Calculated properties

When monoclinic PdSnSr (space group P2₁/c, monoclinic) is calculated with r²SCAN, the energy above hull (E_hull) is 0.0 meV atom⁻¹, the atomization energy per atom is 3.86 eV/atom, the DOS(EF) is 0.25 per eV per atom, the unenhanced Sommerfeld coefficient γ is 1.80 mJ/(mol K²), the volumetric mass density is 6.48 g/cm³ and the SOC-corrected formation energy is -0.806 eV/atom.

When tetragonal B₂Co₂Zr (space group I4/mmm, tetragonal) is calculated with r²SCAN, the energy above hull (E_hull) is 25 meV atom⁻¹, the atomization energy per atom is 6.12 eV/atom, the DOS(EF) is 0.34 per eV per atom, the unenhanced Sommerfeld coefficient γ is 4.00 mJ/(mol K²) and the volumetric mass density is 7.50 g/cm³.

When tetragonal AuIrSc₂ (space group P4/mmm, tetragonal) is calculated with r²SCAN, the energy above hull (E_hull) is 15 meV atom⁻¹, the atomization energy per atom is 5.63 eV/atom, the DOS(EF) is 0.47 per eV per atom, the unenhanced Sommerfeld coefficient γ is 4.44 mJ/(mol K²), the volumetric mass density is 11.08 g/cm³ and the SOC-corrected formation energy is -0.987 eV/atom.

We ran r²SCAN on YbRuRhGe2 (space group I-4m2) and found that its energy above hull (E_hull) is 0.0 meV atom⁻¹, its atomization energy per atom is 5.09 eV/atom, its DOS(EF) is 0.81 per eV per atom, its unenhanced Sommerfeld coefficient γ is 9.55 mJ/(mol K²), its volumetric mass density is 9.86 g/cm³ and its SOC-corrected formation energy is -0.791 eV/atom.

When trigonal AgAl₅ (space group P3̄m1, trigonal) is calculated with r²SCAN, the energy above hull (E_hull) is 15 meV atom⁻¹, the atomization energy per atom is 3.47 eV/atom, the DOS(EF) is 0.36 per eV per atom, the unenhanced Sommerfeld coefficient γ is 5.16 mJ/(mol K²) and the volumetric mass density is 4.16 g/cm³.

When tetragonal BaGe₂NiRh (space group I4̄m2, tetragonal) is calculated with r²SCAN, the energy above hull (E_hull) is 60 meV atom⁻¹, the atomization energy per atom is 4.59 eV/atom, the DOS(EF) is 0.62 per eV per atom, the unenhanced Sommerfeld coefficient γ is 7.35 mJ/(mol K²) and the volumetric mass density is 7.05 g/cm³.

We ran r²SCAN on tetragonal Al₂MnNiPt₂Ti₂ (space group P4̄m2, tetragonal) and found that its energy above hull (E_hull) is 41 meV atom⁻¹, its atomization energy per atom is 5.26 eV/atom, its DOS(EF) is 0.41 per eV per atom, its unenhanced Sommerfeld coefficient γ is 7.68 mJ/(mol K²), its volumetric mass density is 9.87 g/cm³ and its SOC-corrected formation energy is -0.781 eV/atom.

When Sc6GeTe5 (space group C2/m) is calculated with r²SCAN, the energy above hull (E_hull) is 14 meV atom⁻¹, the atomization energy per atom is 4.57 eV/atom, the DOS(EF) is 0.64 per eV per atom, the unenhanced Sommerfeld coefficient γ is 18.1 mJ/(mol K²), the volumetric mass density is 5.45 g/cm³ and the SOC-corrected formation energy is -1.283 eV/atom.

We ran r²SCAN on Ta4Ni2N (space group Fd-3m) and found that its energy above hull (E_hull) is 0.0 meV atom⁻¹, its atomization energy per atom is 7.24 eV/atom, its DOS(EF) is 0.62 per eV per atom, its unenhanced Sommerfeld coefficient γ is 10.15 mJ/(mol K²), its volumetric mass density is 14.79 g/cm³ and its SOC-corrected formation energy is -0.685 eV/atom.

When Ti2Mo (space group C2/m) is calculated with r²SCAN, the energy above hull (E_hull) is 46 meV atom⁻¹, the atomization energy per atom is 5.04 eV/atom, the DOS(EF) is 1.25 per eV per atom, the unenhanced Sommerfeld coefficient γ is 8.82 mJ/(mol K²) and the volumetric mass density is 6.46 g/cm³.

We ran r²SCAN on tetragonal Al₄Gd₂Ge₂Pt (space group I4/mmm, tetragonal) and found that its energy above hull (E_hull) is 0.0 meV atom⁻¹, its atomization energy per atom is 4.80 eV/atom, its DOS(EF) is 0.34 per eV per atom, its unenhanced Sommerfeld coefficient γ is 7.20 mJ/(mol K²), its volumetric mass density is 7.23 g/cm³ and its SOC-corrected formation energy is -0.820 eV/atom.

When tetragonal AlMgSc₆ (space group P4/mmm, tetragonal) is calculated with r²SCAN, the energy above hull (E_hull) is 48 meV atom⁻¹, the atomization energy per atom is 3.79 eV/atom, the DOS(EF) is 1.00 per eV per atom, the unenhanced Sommerfeld coefficient γ is 18.88 mJ/(mol K²) and the volumetric mass density is 2.88 g/cm³.

When orthorhombic HfScSn₄ (space group Amm2, orthorhombic) is calculated with r²SCAN, the energy above hull (E_hull) is 17 meV atom⁻¹, the atomization energy per atom is 4.26 eV/atom, the DOS(EF) is 0.33 per eV per atom, the unenhanced Sommerfeld coefficient γ is 4.68 mJ/(mol K²), the volumetric mass density is 8.37 g/cm³ and the SOC-corrected formation energy is -0.351 eV/atom.

When tetragonal Mo₄ReV₅ (space group P4/mmm, tetragonal) is calculated with r²SCAN, the energy above hull (E_hull) is 9 meV atom⁻¹, the atomization energy per atom is 5.55 eV/atom, the DOS(EF) is 0.54 per eV per atom, the unenhanced Sommerfeld coefficient γ is 12.8 mJ/(mol K²), the volumetric mass density is 9.66 g/cm³ and the SOC-corrected formation energy is -0.199 eV/atom.

When cubic Mg₂₄Tm₅ (space group I4̄3m, cubic) is calculated with r²SCAN, the energy above hull (E_hull) is 0.0 meV atom⁻¹, the DOS(EF) is 0.60 per eV per atom, the unenhanced Sommerfeld coefficient γ is 40.9 mJ/(mol K²) and the volumetric mass density is 3.40 g/cm³.

We ran r²SCAN on tetragonal Pd₈Pt (space group I4/mmm, tetragonal) and found that its energy above hull (E_hull) is 4 meV atom⁻¹, its atomization energy per atom is 4.28 eV/atom, its DOS(EF) is 1.44 per eV per atom, its unenhanced Sommerfeld coefficient γ is 30.51 mJ/(mol K²), its volumetric mass density is 12.88 g/cm³ and its SOC-corrected formation energy is -0.011 eV/atom.